Calculated properties

SnSiO4 (I-4), -1.2% [001] uniaxial strain | PBEsol | volume: 17.8 Å³ per atom
fluorite-type lutetium dihydride | PBEsol | lowest optical phonon at the zone centre (negative if imaginary): 996.9 cm⁻¹ | electron-phonon coupling constant λ: 0.271 | electrons' mean free path at 300 K: 11.77 nm
Li2CrO3 (C2/m) | r2SCAN+U | density: 3.69 g/cm³ | energy above competing phases: 93 meV/atom
KIrO3 (Cmcm) | r2SCAN | formation energy: -1.20 eV per atom